With r²SCAN, we obtain for Heusler AlFe2Ti (remark: not an altermagnet) a spin polarisation of the current along its most favourable direction of 0.00 %, a maximal altermagnetic spin-splitting energy of 0.00 eV and an average AM spin splitting of 0.000 eV.